Simulation summary

PET-OMAD-S (machine-learned potential) predicts that Mg2Pb3S4Se [Imm2] has a conventional cell volume of 601.8 Å³ and a number of atoms in the cell of 20.